| formula | symmetry | system | method | result |
|---|---|---|---|---|
| MgS2O7 | P-1 | interstitial O, in the growth that favours it most | r2SCAN with HSE06 band edges | defect formation energy at the valence band maximum (q = +1) 1.84 eV |
| hexagonal Ta6Sr3Si4O26 | P-62m | silicon vacancy defect (VSi), at the allowed chemical potentials that minimize its formation energy | r2SCAN with HSE06 band edges | defect formation energy at the valence band maximum (q = -3) 12.63 eV; defect formation energy at the valence band maximum (q = -4) 15.11 eV |